Crystal & Symmetry & Theory & Paramagnetic Curie temperature θ$_{p}$ by total-energy mapping of magnetic orders [K] & measured \\
\hline
Mn2F5 & Cmmm & r2SCAN+U fit to orders & 633 & Mn2F5 (phase not stated): Curie-Weiss temperature -45 K (magnetic susceptibility) \\